Simulation summary

tetragonal Ba3PtO4 (I4/mmm, tetragonal)
functional: DFT (LDA)
cell volume: 273.9 Å³
number of formula units Z: 2
volume per atom: 17.12 Å³

trigonal K3HCl2 (P-3m1, trigonal)
functional: DFT-r2SCAN
cell volume (6 atoms): 171.7 Å³
volume per atom: 28.61 Å³

cubic Hf4Co7Ge6 (Im-3m, cubic)
functional: DFT-r2SCAN
cell volume: 474.6 Å³
number of atoms in the cell: 34

orthorhombic TcBe (Pmma, orthorhombic)
functional: DFT-PBEsol
cell volume (4 atoms): 44.92 Å³

Cu2S (Pn-3m)
functional: DFT-PBEsol
cell volume: 115.0 Å³
number of formula units Z: 2

tetragonal ordered Cd0.8Mg0.2Se0.2Te0.8 (I-4m2, tetragonal)
functional: DFT (LDA)
cell volume: 635.4 Å³
number of atoms in the cell: 20
volume per atom: 31.77 Å³

orthorhombic In5Sn3 (Cmcm, orthorhombic)
functional: DFT-r2SCAN
cell volume: 962.9 Å³
number of atoms in the cell: 32

monoclinic ordered Mg0.25Zn0.75O (Cm, monoclinic)
functional: DFT-r2SCAN
cell volume (16 atoms): 189.3 Å³